PBE0 gives the hafnium-vacancy pair (Hf_Si–V_N) in β-Si3N4 a trap level Et − Ev (+/3+) of 0.65 eV, a trap level Et − Ev (0/+) of 2.53 eV, a trap level Et − Ev (-/0) of 3.32 eV, a trap level Et − Ev (2-/-) of 5.21 eV and a trap level Et − Ev (3-/2-) of 5.89 eV. DFT-r2SCAN gives HoPtSb (F-43m) (at 600 K) a frequency ω at which the normalized cumulative κL reaches 50% of 52 1/cm and a frequency ω at which the normalized cumulative κL reaches 90% of 130 1/cm. DFT-r2SCAN predicts that BaRhAl (Pnma) has an EFG tensor eigenvalue Vzz for Ba of 3.13 ×10²¹ V/m², an EFG asymmetry (Ba) of 0.58, a Ba quadrupolar coupling constant CQ (absolute value) of 17.8 MHz, a highest zero-field quadrupole resonance frequency of the Ba nuclei of 9.42 MHz, an EFG tensor eigenvalue Vzz for Rh of 2.92 ×10²¹ V/m² and an EFG asymmetry (Rh) of 0.74. r²SCAN+rVV10 predicts that Rb6InP3S14 (C2/c) has an energy above the convex hull of 0.0 meV per atom, a crystal binding energy relative to isolated atoms of 3.52 eV/atom and a density of 2.93 g/cm³. DFT-HSE06 gives AgTiF6 (P-1) a calculated band gap Eg of 2.95 eV. DFT-r2SCAN gives half-Heusler ZrIrAs (F-43m) an E_f of -1.06 eV/atom. DFT-r2SCAN predicts that Sc2Pd5Zn (Pbam) has a ρ × λ (worst axis) of 65.5 ×10⁻¹⁶ Ω m². r²SCAN shifted to the HSE06 gap gives HfNF (R-3m) an energy at which direct absorption first reaches 1 per micrometre of 3.81 eV, a calculated E_onset − Eg of 0.17 eV, an energy at which direct absorption first reaches 10 per micrometre of 5.08 eV, an absorption coefficient at 589 nm from direct transitions of 0.00 per μm and a theoretical maximum power conversion efficiency of a 0.5 μm thick solar cell from direct absorption of 0.5 %. r²SCAN+rVV10 with HSE06 band edges gives Fm-3m SrO(100) on Pca21 ZrO2(100) a valence band discontinuity ΔEv (positive if higher in SrO) of 0.854 eV and a conduction band discontinuity ΔEc (positive if higher in SrO) of 0.128 eV. r²SCAN+D3(BJ) gives C6H9N3S2 (P2_1) a mean atomic volume of 11.3 A^3/atom. r²SCAN+rVV10 with HSE06 band edges gives aluminum replacing zinc (Al_Zn) in CdZnSe2 (I-42d) (growth conditions most conducive to defect formation) a ΔEf(q = +1) with the Fermi energy at the VBM of -1.45 eV and a ΔEf(q = 0) with the Fermi energy at the VBM of 0.43 eV. DFT (LDA) predicts that LiF2H (R-3m) (+3% equibiaxial strain in (11-20)) has an elastic strain energy of 6.427 meV per atom and a mean in-plane normal stress in the tension-positive convention of 4.816 GPa. HSE06 with spin–orbit coupling predicts that electrons in CaSn(PO4)2 (C2/m) has a S at carrier concentration 1e+18 cm⁻³ and T = 900 K of -595 uV/K, a S at carrier concentration 1e+19 cm⁻³ and T = 900 K of -398 uV/K, a S at carrier concentration 1e+20 cm⁻³ and T = 900 K of -211 uV/K and a S at carrier concentration 1e+21 cm⁻³ and T = 900 K of -86 uV/K. r²SCAN shifted to the HSE06 gap predicts that LaMg2H7 (P4_12_12) has a n∞ of 2.26, an optical dielectric constant of 5.10, a refractive index at 589 nm of 2.37, a zero-frequency electronic birefringence Δn(0) of 0.028, a 589 nm birefringence of 0.034 and an Abbe's number of 15. DFT-r2SCAN gives Ta3NbV8 (P3m1) an orbital-resolved DOS at EF for Ta 5d (eV⁻¹ per Ta atom) of 0.45, an orbital-resolved DOS at EF for Nb 4d (eV⁻¹ per Nb atom) of 0.37 and an orbital-resolved DOS at EF for V 3d (eV⁻¹ per V atom) of 0.77. DFT-r2SCAN gives V2Rh3Ir3 (Amm2) (remark: metallic, and in good metals electrons carry most of the heat) a B/G of 1.85, a longitudinal sound velocity of 5.99 km/s, a transverse wave speed cT of 3.36 km/s, a vm of 3.73 km/s, a θ_Debye of 466 K and a κph,min of 1.2 W m-1 K-1.